DFT results

[r2SCAN meta-GGA] Zn8Ag4La (space group #139): E_above_hull = 98 meV per atom, cohesive energy = 2.20 eV/atom, density of states at the Fermi level = 0.49 per eV per atom, γ_band = 15.1 mJ/(mol K²), mass density = 8.09 g/cc
[r2SCAN meta-GGA] Ni3FeZr2 (space group #166): E_above_hull = 83 meV per atom, cohesive energy = 5.30 eV/atom, density of states at the Fermi level = 0.94 per eV per atom, γ_band = 13.32 mJ/(mol K²), mass density = 8.08 g/cc